Within r2SCAN meta-GGA, Y3Zn2 intermetallic (space group P4/mmm, #123) is found to have a C11 of 89.9 GPa, a C12 of 41.0 GPa, a C13 of 39.3 GPa, a C33 of 82.2 GPa, a C44 of 40.7 GPa and a C66 of 37.6 GPa.
Y4Bi2PTe (space group P2/m) was studied in r2SCAN+rVV10, where its C44 equals 59.9 GPa, its C55 equals 58.1 GPa, its C66 equals 44.5 GPa, its C15 equals -18.8 GPa, its C25 equals 20.3 GPa and its C35 equals -0.1 GPa.
Within r2SCAN meta-GGA, ZrCu4Al intermetallic (space group F-43m, #216) is found to have a C11 of 182 GPa, a C12 of 132 GPa and a C44 of 73.4 GPa.
Within r2SCAN+rVV10, CaBiAuSe3 (space group P21/m) is found to have a C46 of -4.4 GPa.
Y4Ir2Ga intermetallic (space group R-3m, #166) was studied in r2SCAN meta-GGA, where its C11 equals 128 GPa, its C12 equals 85.1 GPa, its C13 equals 74.7 GPa, its C33 equals 130 GPa, its C44 equals 46.4 GPa and its C14 equals 6.3 GPa.
strontium selenate (SrSeO4) (space group Cmce, #64) was studied in r2SCAN meta-GGA, where its C44 equals 21.6 GPa, its C55 equals 26.2 GPa and its C66 equals 3.5 GPa.
Within r2SCAN meta-GGA, Dy3FeGaS7 (dysprosium iron gallium sulfide) (space group P6_3, #173) is found to have a C11 of 111 GPa, a C12 of 44.1 GPa, a C13 of 46.6 GPa, a C33 of 111 GPa and a C44 of 37.6 GPa.
(VO)2P2O7 (space group Pbcn) was studied in r2SCAN+U, where its C11 equals 229 GPa, its C12 equals 102 GPa, its C13 equals 17.5 GPa, its C22 equals 187 GPa, its C23 equals -7.7 GPa and its C33 equals 107 GPa.